Computed values

compound, space group, case, method, remark, theoretical band gap [eV], observed
AgAlZr₂O₆, Pmm2, -, HSE06@PBE, -, 3.12, -
Ta₆W₅Nb, Immm, ε_biax = -1.5% in the (001) plane, HSE06, -, 0.00, -
RbTbTe2, R-3m, -, r2SCAN+rVV10, 4f levels left out, 1.56, -
NaAuGe, Imm2, -, r²SCAN, -, 0.00, -
Ba3PtO4, I4/mmm, -, GW (G₀W₀@r2SCAN), -, 3.21, -
RaHgTe₂, I4/mcm, -, HSE06, -, 1.15, -
MgMnV₂O₆, Cm, -, HSE06, -, 2.48, -
Na5AgGe2S7, C2/c, -, HSE06, -, 2.94, -
NaAcAu₂P₂, P-3m1, -, r²SCAN, -, 0.00, -
C10H9N3O2, P-1, -, HSE06, -, 2.69, -
Cs₃RbTe₂, P-4m2, -, DD-RSH-CAM+SOC, -, 3.46, -
CuBe₂GaSe₄, I-42m, -, HSE06, -, 2.76, -
Pd8Li, I4/mmm, on the lattice of Pd8Cu, HSE03, -, 0.00, -
Ba2GaGeN, P21/m, -, HSE06, -, 0.38, -
Pb3Nb2O8, R-3m, on the lattice of Ba3Nb2O8, GW (G₀W₀@HSE06), -, 4.67, unstrained Pb3Nb2O8 (phase not stated): band gap = 2.72 eV
CuScSnSeS₂, Cmcm, -, HSE06, -, 1.28, -